Computed values

We ran r2SCAN+rVV10 with HSE06 band edges on R3m InSe(0001) on P212121 Rb2S5(001) and found that its valence band lineup (InSe measured from Rb2S5) is -0.30 eV and its conduction band lineup (InSe measured from Rb2S5) is -1.93 eV.